Computed values

* LiInSiSe4 [P2221], element: Se: r²SCAN, initial state alone average selenium 3d5/2 XPS binding energy (initial-state estimate) 52.96 eV, maximum Se 3d5/2 BE difference between sites (initial-state estimate) 1.57 eV